DFT results

* Cu₆NbWTe₈ (copper niobium tungsten telluride) in No. 115: r²SCAN+rVV10 volume 25.4 Å³/atom